{"compound": "monoclinic Li2O3Pd", "space_group": "C2/m", "method": "DFT (r2SCAN)", "mean Li-site bond distance (CN = 6) [Å]": 2.117}